DFT results

r2SCAN+rVV10 run on monoclinic C₃H₉AlCl₂OSi in P2₁/c finished: energy above hull = 16 meV/atom, cohesive energy = 4.20 eV/atom, density = 1.44 g/cm³
r2SCAN+U run on monoclinic Bi₂NiSnO₆ in P2₁/c finished: energy above hull = 61 meV/atom, density = 9.05 g/cm³, formation energy with spin-orbit coupling = -1.379 eV/atom
r2SCAN+rVV10 run on monoclinic NaTl₂PaSe₄ in P2/m finished: energy above hull = 0.0 meV/atom, cohesive energy = 4.07 eV/atom, density = 7.07 g/cm³, formation energy with spin-orbit coupling = -1.108 eV/atom
r2SCAN+U run on rhombohedral NaCeIn₂I₆ in R3 finished: energy above hull = 31 meV/atom, density = 4.25 g/cm³
r2SCAN+rVV10 run on Rb2ReI2Cl4 in C2/m finished: energy above hull = 22 meV/atom, cohesive energy = 3.35 eV/atom, density = 4.37 g/cm³, formation energy with spin-orbit coupling = -1.359 eV/atom
DFT-r2SCAN run on triclinic Cs₄Pd(PO₄)₂ in P1̄ finished: energy above hull = 0.0 meV/atom, cohesive energy = 4.60 eV/atom, density = 4.33 g/cm³
r2SCAN+rVV10 run on monoclinic C₁₆H₉N₃O₂S₂ in P2₁ finished: energy above hull = 367 meV/atom, cohesive energy = 5.27 eV/atom, density = 1.59 g/cm³
DFT-r2SCAN run on monoclinic NaCoNbSe₃ in P2₁/m finished: energy above hull = 17 meV/atom, cohesive energy = 4.20 eV/atom, density = 5.45 g/cm³
r2SCAN+rVV10 run on triclinic C₂₂H₂₈MnN₄O₆ in P1̄ finished: energy above hull = 139 meV/atom, cohesive energy = 4.83 eV/atom, density = 1.57 g/cm³
r2SCAN+rVV10 run on hexagonal Rb₃As in P6₃/mmc finished: energy above hull = 0.0 meV/atom, cohesive energy = 1.81 eV/atom, density = 3.30 g/cm³
r2SCAN+U run on Ba2Co2PaO6 in R-3m finished: energy above hull = 159 meV/atom, density = 6.48 g/cm³, formation energy with spin-orbit coupling = -2.627 eV/atom
r2SCAN+U run on orthorhombic CaMn₂O₂(PO₄)₂ in Fddd finished: energy above hull = 90 meV/atom, density = 3.91 g/cm³
r2SCAN+U run on rhombohedral KLi₂NpBr₆ in R3 finished: energy above hull = 49 meV/atom, density = 4.19 g/cm³
DFT-r2SCAN run on Ag7S2BrCl2 in Imm2 finished: energy above hull = 63 meV/atom, cohesive energy = 2.79 eV/atom, density = 5.70 g/cm³
r2SCAN+rVV10 run on tetragonal Sr₂SeS in P4/mmm finished: energy above hull = 14 meV/atom, cohesive energy = 4.84 eV/atom, density = 4.12 g/cm³
r2SCAN+rVV10 run on triclinic C₁₄H₁₅N₅O in P1̄ finished: energy above hull = 234 meV/atom, cohesive energy = 4.90 eV/atom, density = 1.47 g/cm³
DFT-r2SCAN run on C in Fd-3m finished: energy above hull = 113 meV/atom, cohesive energy = 7.50 eV/atom, density = 3.54 g/cm³; vs experimental value: cohesive energy = 7.36 eV per atom (diamond, bulk 3D crystal), density = 3.51 g/cm³ (diamond, 298 K, type I)
r2SCAN+U run on monoclinic CrV₂O₆ in Pc finished: energy above hull = 30 meV/atom, density = 4.64 g/cm³
DFT-r2SCAN run on SrGe6N8 in Imm2 finished: energy above hull = 0.0 meV/atom, cohesive energy = 4.55 eV/atom, density = 5.17 g/cm³
DFT-r2SCAN run on Ti(SeO3)2 in P21/c finished: energy above hull = 0.0 meV/atom, cohesive energy = 4.61 eV/atom, density = 3.94 g/cm³
r2SCAN+rVV10 run on Ba4Bi2O in I4/mmm finished: energy above hull = 0.0 meV/atom, cohesive energy = 4.13 eV/atom, density = 6.33 g/cm³, formation energy with spin-orbit coupling = -1.710 eV/atom
DFT-r2SCAN run on pyrochlore Pu₂Zr₂O₇ finished: energy above hull = 0.0 meV/atom, cohesive energy = 7.09 eV/atom, density = 8.56 g/cm³, formation energy with spin-orbit coupling = -3.632 eV/atom
DFT-r2SCAN run on Gd3TaO7 in Pnma finished: energy above hull = 6 meV/atom, cohesive energy = 7.25 eV/atom, density = 8.42 g/cm³, formation energy with spin-orbit coupling = -3.624 eV/atom
r2SCAN+U run on Co2As2O7 in P-1 finished: energy above hull = 14 meV/atom, density = 4.84 g/cm³